P1 Te2 Zr2 (space group R-3m)
functional: r2SCAN+rVV10
solar absorptivity of a planar surface: 57 %
plasmonic quality factor −ε1/ε2 at 633 nm: 0.00
reflectivity R(λ = 633 nm): 39 %
visible light transmission (VLT) at 10 nm film thickness: 30 %
reflectivity difference ΔR between polarisations at λ = 633 nm: 14 points
second-highest principal plasma energy divided by the highest: 1

Ga4 Na1 (space group I4/mmm)
functional: r2SCAN
solar absorptivity of a planar surface: 38 %
plasmonic quality factor −ε1/ε2 at 300 nm: 0.94
reflectivity R(λ = 300 nm): 66 %
visible light transmission (VLT) at 10 nm film thickness: 19 %
reflectivity difference ΔR between polarisations at λ = 300 nm: 4 points
second-highest principal plasma energy divided by the highest: 1

Pd1 Sn4 (space group Ccce)
functional: r2SCAN
solar absorptivity of a planar surface: 28 %
plasmonic quality factor −ε1/ε2 at 532 nm: 0.64
reflectivity R(λ = 532 nm): 72 %
visible light transmission (VLT) at 10 nm film thickness: 12 %
reflectivity difference ΔR between polarisations at λ = 532 nm: 8 points
second-highest principal plasma energy divided by the highest: 0.99

Sb1 Sr1 (space group P6₃/mmc)
functional: r2SCAN
solar absorptivity of a planar surface: 58 %
plasmonic quality factor −ε1/ε2 at 555 nm: 0.00
reflectivity R(λ = 555 nm): 38 %
reflectivity difference ΔR between polarisations at λ = 555 nm: 37 points
second-highest principal plasma energy divided by the highest: 0.13

Zr2Au2In (space group P4/mbm)
functional: r2SCAN
solar absorptivity of a planar surface: 43 %
plasmonic quality factor −ε1/ε2 at 633 nm: 0.00
reflectivity R(λ = 633 nm): 53 %
visible light transmission (VLT) at 10 nm film thickness: 20 %
reflectivity difference ΔR between polarisations at λ = 633 nm: 8 points
second-highest principal plasma energy divided by the highest: 0.67

I1 Pt1 Se1 (space group P4₂/mmc)
functional: r2SCAN+rVV10
solar absorptivity of a planar surface: 49 %
plasmonic quality factor −ε1/ε2 at 633 nm: 0.00
reflectivity R(λ = 633 nm): 55 %
visible light transmission (VLT) at 10 nm film thickness: 44 %
reflectivity difference ΔR between polarisations at λ = 633 nm: 47 points
mean imaginary relative permittivity ε″ due to interband transitions in the 800–2500 nm range: 2.1

N3 Re1 Th1 (space group R-3c)
functional: r2SCAN+rVV10
solar absorptivity of a planar surface: 51 %
plasmonic quality factor −ε1/ε2 at 633 nm: 0.00
reflectivity R(λ = 633 nm): 20 %

Pb1 Se2 Ta1 (space group P-6m2)
functional: r2SCAN
solar absorptivity of a planar surface: 53 %
plasmonic quality factor −ε1/ε2 at 633 nm: 0.00
reflectivity R(λ = 633 nm): 37 %
luminous transmittance T_lum at a film thickness of 10 nm: 44 %